Calculated properties

CrN (#189) by optB88-vdW (remark: another spin order may be lower) -> magnetic moment 0.97 μB/formula unit
RuCo₈ (#139) by DFT (LDA) (remark: another spin order may be lower) -> M_tot 12.07 μB per formula unit
ScGaTi2Sn2Nb2O16 (P2) by DFT (r2SCAN) -> total magnetic moment 0.00 μB per formula unit
NiPt2P2O10 (P21/c) by PBE+U -> net moment 0.00 μB/formula unit
GdFeTiO₅ (#55) by r2SCAN+U -> M_tot per f.u. 0.00 μB
TiP (#187) by DFT (r2SCAN) -> net moment per formula unit 0.85 μB
pyrite-type MnSe₂ (#205) by revPBE (remark: in its own antiferromagnetic order) -> net moment per formula unit 0.00 μB
MnNi₂Zn₄ (#166) by DFT (LDA) (remark: another spin order may be lower) -> total spin moment 3.57 μB/formula unit
Co₃Pt₂Ni₃ (#6) by revPBE (remark: another spin order may be lower) -> total spin moment per formula unit 7.78 μB
Rb₂CO₃ (#14) by r2SCAN+rVV10 -> magnetic moment 0.00 μB/formula unit
KCr₂Ir₂O₈ (#12) by PBE+U (remark: another spin order may be lower) -> net moment per formula unit 5.00 μB
Be₂SiS₄ (#82) by DFT (r2SCAN) -> net moment per formula unit 0.00 μB